Ba2Pt2Al [R-3m] by r2SCAN+rVV10 → imaginary part of the interband dielectric function at 3 eV 8.8, imaginary part of the interband dielectric function at 5 eV 4.3